Compound & Symmetry & Functional & Atomic volume [A^3/atom] \\
\hline
Na$_{2}$Hg$_{3}$S$_{4}$ & P-1 & r²SCAN+rVV10 & 25 \\
BaAgSb2 & P4/nmm & r2SCAN meta-GGA & 31 \\
NaB2AsO6 & R-3 & r2SCAN meta-GGA & 10 \\
Al$_{4}$CS$_{4}$ & Cmc2$_{1}$ & r2SCAN meta-GGA & 20 \\